DFT results

Calculations on GeS in P3m1 with r²SCAN+rVV10 shifted to the HSE06 gap yield a calculated offset of the absorption onset above the band gap of 1.61 eV, a direct absorption onset at α = 10 μm⁻¹ of 2.93 eV, a coefficient of direct absorption for 589 nm light of 0.00 per μm and a limiting efficiency of a 0.5-micrometre-thick solar cell based on the direct absorption spectrum of 3.5 %.
Calculations on monoclinic Ba3MgMo2O9 in C2, #5 with r²SCAN+U shifted to the HSE06 gap yield a calculated offset of the absorption onset above the band gap of 0.62 eV, a direct absorption onset at α = 10 μm⁻¹ of 1.92 eV, a coefficient of direct absorption for 589 nm light of 28 per μm and a limiting efficiency of a 0.5-micrometre-thick solar cell based on the direct absorption spectrum of 13.8 %.
Calculations on K5NpS6 in C2/m with r²SCAN+rVV10 shifted to the HSE06 gap yield a calculated offset of the absorption onset above the band gap of 0.13 eV, a direct absorption onset at α = 10 μm⁻¹ of 2.37 eV, a coefficient of direct absorption for 589 nm light of 0.35 per μm and a limiting efficiency of a 0.5-micrometre-thick solar cell based on the direct absorption spectrum of 15.8 %.
With r²SCAN+rVV10 shifted to the HSE06 gap, we obtain for monoclinic PaSBr3 in C2/m, #12 a calculated offset of the absorption onset above the band gap of 0.08 eV, a direct absorption onset at α = 10 μm⁻¹ of 2.83 eV, a coefficient of direct absorption for 589 nm light of 0.00 per μm and a limiting efficiency of a 0.5-micrometre-thick solar cell based on the direct absorption spectrum of 8.2 %.
Calculations on orthorhombic Na3TaSe2S2 in Fmm2, #42 with r²SCAN+rVV10 shifted to the HSE06 gap yield a calculated offset of the absorption onset above the band gap of 0.04 eV, a direct absorption onset at α = 10 μm⁻¹ of 3.11 eV, a coefficient of direct absorption for 589 nm light of 0.00 per μm and a limiting efficiency of a 0.5-micrometre-thick solar cell based on the direct absorption spectrum of 8.3 %.
Calculations on hexagonal LaInS2 in P63/mmc, #194 with r²SCAN+rVV10 shifted to the HSE06 gap yield a calculated offset of the absorption onset above the band gap of 0.70 eV, a direct absorption onset at α = 10 μm⁻¹ of 2.95 eV, a coefficient of direct absorption for 589 nm light of 0.00 per μm and a limiting efficiency of a 0.5-micrometre-thick solar cell based on the direct absorption spectrum of 6.8 %.
Calculations on orthorhombic PdGeS in Pca21, #29 with r²SCAN shifted to the HSE06 gap yield a calculated offset of the absorption onset above the band gap of 0.46 eV, a direct absorption onset at α = 10 μm⁻¹ of 1.20 eV, a coefficient of direct absorption for 589 nm light of 45 per μm and a limiting efficiency of a 0.5-micrometre-thick solar cell based on the direct absorption spectrum of 9.8 %.
With r²SCAN+rVV10 shifted to the HSE06 gap, we obtain for Ge2SeI2 in R-3m a calculated offset of the absorption onset above the band gap of 0.29 eV, a direct absorption onset at α = 10 μm⁻¹ of 2.06 eV, a coefficient of direct absorption for 589 nm light of 14 per μm and a limiting efficiency of a 0.5-micrometre-thick solar cell based on the direct absorption spectrum of 24.7 %.
Calculations on monoclinic AsSeCl in P21/c, #14 with r²SCAN+rVV10 shifted to the HSE06 gap yield a calculated offset of the absorption onset above the band gap of 0.39 eV, a direct absorption onset at α = 10 μm⁻¹ of 3.26 eV, a coefficient of direct absorption for 589 nm light of 0.00 per μm and a limiting efficiency of a 0.5-micrometre-thick solar cell based on the direct absorption spectrum of 11.8 %.
Calculations on hexagonal Na6MnSe4 in P63mc, #186 with r²SCAN+rVV10 shifted to the HSE06 gap yield a calculated offset of the absorption onset above the band gap of 0.09 eV, a direct absorption onset at α = 10 μm⁻¹ of 3.76 eV, a coefficient of direct absorption for 589 nm light of 0.00 per μm and a limiting efficiency of a 0.5-micrometre-thick solar cell based on the direct absorption spectrum of 8.6 %.
Calculations on orthorhombic K7NbAs4 in Pmn21, #31 with r²SCAN+rVV10 shifted to the HSE06 gap yield a calculated offset of the absorption onset above the band gap of 0.05 eV, a direct absorption onset at α = 10 μm⁻¹ of 2.03 eV, a coefficient of direct absorption for 589 nm light of 18 per μm and a limiting efficiency of a 0.5-micrometre-thick solar cell based on the direct absorption spectrum of 23.2 %.
With r²SCAN+rVV10 shifted to the HSE06 gap, we obtain for rhombohedral MgAs2Se4 in R-3m, #166 a calculated offset of the absorption onset above the band gap of 0.35 eV, a direct absorption onset at α = 10 μm⁻¹ of 1.79 eV, a coefficient of direct absorption for 589 nm light of 30 per μm and a limiting efficiency of a 0.5-micrometre-thick solar cell based on the direct absorption spectrum of 25.0 %.